r2SCAN+rVV10 gives PtMnSe3S (Pm) a volume of the unit cell of 125.1 Å³ and a number of formula units Z of 1.
PBE+D3(BJ) predicts that Re2Mo2S7Se (P3m1) has a volume of the unit cell of 207.2 Å³, a number of formula units Z of 1 and a volume per atom of 17.27 Å³.
GGA-PBE predicts that SnPd4Tm2Sb (R-3m) has a volume of the unit cell (hexagonal axes) of 462.7 Å³ and a number of formula units Z of 3.
GGA-PBEsol predicts that Ti2GaCuS6 (R3) has a volume of the unit cell (hexagonal axes, Z = 3) of 515.9 Å³.
r²SCAN gives Ga2Ag3 (P-3m1) a volume of the unit cell (Z = 1) of 90.65 Å³.
r²SCAN gives Zr2Hf2N3 (C2/m) a volume of the unit cell of 189.6 Å³, a number of atoms in the cell of 14 and a volume per atom of 13.54 Å³.
PET-OMAD-S (machine-learned potential) gives ZnPdIrCa2 (Cm) a volume of the unit cell of 200.9 Å³ and a number of formula units Z of 2.
r²SCAN predicts that GaInN2 (P3m1) has a volume of the unit cell of 54.03 Å³ and a number of atoms in the cell of 4.
GGA-PBEsol gives rock-salt GaN (Fm-3m) a volume of the unit cell (8 atoms) of 75.26 Å³.
PET-OMAD-S (machine-learned potential) gives Al7InN8 (P3m1) a volume of the unit cell of 176.9 Å³ and a number of atoms in the cell of 16.
GGA-PBEsol predicts that SnCu2Ni2 (I4mm) has a volume of the unit cell of 128.1 Å³ and a number of formula units Z of 2.
DFT-LDA gives TaScS6 (Pm) a volume of the unit cell of 145.1 Å³ and a number of formula units Z of 1.
r²SCAN gives Ga2ZnSc3 (P-3m1) a volume of the unit cell (12 atoms) of 222.2 Å³.
PET-MAD-S 1.6+D3(BJ) (machine-learned potential) gives Sr2H3NSe6 (P-62m) a volume of the unit cell of 255.3 Å³ and a number of formula units Z of 1.
PET-OMat-S (machine-learned potential) gives InTi3B (Pm-3m) a volume of the unit cell of 81.33 Å³, a number of formula units Z of 1 and a volume per atom of 16.27 Å³.
MACE-MPA-0 (machine-learned potential) gives Hg2Cd3SSe4 (R3m) a volume of the unit cell (hexagonal axes, 30 atoms) of 893.7 Å³ and a volume per atom of 29.79 Å³.